Computed values

[r2SCAN] UPd2Ga (Pnma), (100) surface, ending in U over Ga: surface energy = 1.35 J/m2
[HSE03] NbMo5 (C2/m), (010)-oriented surface, 4.5 Å thick layer (remark: doubtful: it includes the strain energy of another functional's geometry): surface energy = 3.01 J/m2
[r2SCAN+rVV10] Pb2Sb2Te3 (R-3m), (01-12)-oriented surface (remark: perhaps lowered by a distortion): surface energy = 0.30 J/m2
[r2SCAN+rVV10] Ta12MoO33 (C2), (40-3)-oriented surface (remark: may be polar): surface energy = 1.50 J/m2